DFT results

PET-OMat-S (machine-learned potential) run on TiTa2Nb2N5 (R3m, No. 160) finished: unit cell volume (hexagonal axes, Z = 3) = 320.6 Å³, volume per atom = 10.69 Å³
r2SCAN+rVV10 run on AgWF7 (R3, No. 146) finished: unit cell volume (hexagonal axes, Z = 3) = 331.8 Å³, volume per atom = 12.29 Å³